## cubic YP(100)/cubic CdTe(100)
r2SCAN+rVV10 results
minimum interfacial distance: 2.55 Å
interfacial dipole: -0.659 eV

## Tl₂MnSnSe₄ (I4̄2m, No. 121)
r2SCAN+rVV10 results
principal EFG component Vzz at the Tl site: 2.81 ×10²¹ V/m²
asymmetry parameter η of the Tl EFG tensor: 1
principal EFG component Vzz at the Mn site: -1.89 ×10²¹ V/m²
asymmetry parameter η of the Mn EFG tensor: 0.00
size of the Mn NMR quadrupolar coupling CQ: 15.1 MHz
Mn NQR frequency ν_NQR (highest line): 4.53 MHz

## NiCuSb2 (P-3m1)
r²SCAN results
high-energy cut-off of the phonon spectrum: 29 meV

## Zr₆Co₂Ru (Immm, No. 71)
r²SCAN results
mean atoms-in-molecules (AIM) basin volume for Zr: 17.3 Å³
mean atoms-in-molecules (AIM) basin volume for Co: 19.1 Å³
mean atoms-in-molecules (AIM) basin volume for Ru: 28.6 Å³

## La₅Y₃O₁₂ (I2₁2₁2₁, No. 24)
r²SCAN results
electron polaron coupling constant α: 2.23
polaron binding energy for electrons: 154 meV
polaron mass for electrons: 1.0 m₀
Fröhlich α (holes): 3.75
binding energy of the hole polaron: 264 meV
hole polaron effective mass: 4.4 m₀

## ε-indium sulfide, sodium substituting for indium, sublattice concentration 1/12
r²SCAN results
calculated widest gap in the density of states around EF: 0.647 eV
calculated electronic gap between occupied and empty levels: 0.000 eV
experiment: undoped In2S3 (β, I41/amd): band gap = 2.0 eV (direct)

## SrTl₂As₂ (R3̄m, No. 166)
SevenNet-l3i5 (machine-learned potential) results
K0: 27 GPa

## KAcTe₂ (R3̄m, No. 166)
r²SCAN results
relative permittivity εr (electronic contribution, averaged over directions): 5.155
n∞ (orientational average): 2.270
signed birefringence (nε − nω): -0.274